rhombohedral Sn4P5N3 (space group R3, No. 146) by MACE-MPA-0 (machine-learned potential) (remark: doubtful: it relaxed to a cell whose proportions differ from the given one's by over 8%) → cell volume V (hexagonal axes, 36 atoms) 672.8 Å³
orthorhombic ZrSn2O6 (space group Pbcn, No. 60) by r2SCAN → cell volume V (36 atoms) 435.6 Å³
orthorhombic VAu2 (space group Cmcm, No. 63) by PBEsol → cell volume V (12 atoms) 192.2 Å³
TiSi (space group Pm-3m) by PBEsol → cell volume V 29.17 Å³, number of formula units Z 1